Simulation summary

crystal; space group; method; result
Y2Mg3Rh8Bi3; Pm-3m, cubic; DFT (r2SCAN); "cell volume V 280.2 Å³; number of formula units Z 1"
CdGa2Te4; P-42m, tetragonal; PET-MAD-S 1.6 (machine-learned potential); unit-cell volume (Z = 1) 228.8 Å³